Simulation summary

Zn$_3$CaSe$_4$ [P$\bar{4}$3m, no. 215] / DFT-PBEsol / min. optical phonon freq. at Γ (imag. as negative): 45.14 cm-1 / average lattice thermal conductivity at room temperature: 2.967 W/(m·K) / orientation-averaged phonon thermal conductivity at room temperature for isotopically pure material: 3.022 W/(m·K)
jeppeite (potassium hexatitanate) [C2/m, no. 12] / DFT-r2SCAN / formation enthalpy: -3.20 eV atom⁻¹
MgRh6Al5 [Immm], (100) surface, ending in MgRh6Al5 over MgRh6Al5 / DFT-r2SCAN / surface relaxation Δz of the outer Mg atoms (relative to the slab center, outward positive): 0.27 angstrom / surface relaxation Δz of the outer Rh atoms (relative to the slab center, outward positive): -0.08 angstrom / surface relaxation Δz of the outer Al atoms (relative to the slab center, outward positive): 0.00 angstrom
ordered InTe$_{0.5}$Se$_{0.5}$ [Cm, no. 8], 2D sheet, N = 2 layers / r2SCAN+D3(BJ) / average electron effective mass: 0.37 m0
Zn$_2$Mg$_3$Sr [P6/mmm, no. 191] / DFT-r2SCAN / formation enthalpy: -0.15 eV atom⁻¹
HgZnMgO$_3$ [P2/m, no. 10] / DFT-PBEsol / min. optical phonon freq. at Γ (imag. as negative): 64.70 cm-1
SrGa$_2$P$_4$O$_{14}$ [P$\bar{1}$, no. 2] / DFT-HSE06 / electronic part of the relative permittivity (ε$_{el}$): 2.70 / refractive index n: 1.64 / Δn: 0.026 / sub-bandgap reflectance: 0.059 / α$_{el}$: 21.5 Å³ per formula unit
CuIn0.75B0.25Se2 [I-42d], random alloy / DFT-r2SCAN / volume: 22.4 Å^3/atom
SnInNb$_4$C$_2$ [P$\bar{6}$m2, no. 187] / DFT-r2SCAN / volume-normalised absorption cross-section of a small spherical particle in water over 400–700 nm: 13 μm²/μm³ / volume-normalised absorption cross-section of a small spherical particle in water over 700–1350 nm: 6.4 μm²/μm³
CdCrBaH$_6$ [P$\bar{6}$m2, no. 187] / DFT-r2SCAN / local magnetic moment on Cr: 1.90 μ_B
PuScBa$_2$O$_6$ [Fm$\bar{3}$m, no. 225] / r2SCAN+U / calculated smallest valence-to-conduction band separation at the same k-point: 1.87 eV / calculated fundamental gap including spin–orbit effects: 1.90 eV
Ba3Pt2 [R-3c] / DFT-r2SCAN / plasma energy: 2.18 eV / v$_F$,rms: 3.81 ×10⁵ m/s / ρλ: 41.1 ×10⁻¹⁶ Ω m² / minimum plasma energy ħω_p: 1.94 eV / Drude plasma energy (maximum over directions): 2.58 eV / ρ$_{0λ}$ along the best axis: 29.6 ×10⁻¹⁶ Ω m²
Nb5Ge3C [P63/mcm] / DFT-r2SCAN / ε′(633 nm): 1.4 / optical dielectric constant (imaginary part, 633 nm): 24
CsCrSe2 [R-3m] / DFT-HSE06 / average electron effective mass: 0.39 m0
Co$_6$YP$_4$ [P$\bar{6}$m2, no. 187] / DFT-r2SCAN / electric field gradient V$_{zz}$ at Y: -4.36 ×10²¹ V/m² / Y quadrupolar asymmetry parameter η$_Q$: 0.05
Co$_2$FeW [P4/mmm, no. 123] / DFT-r2SCAN / density of states at the Fermi energy: 0.31 per eV per atom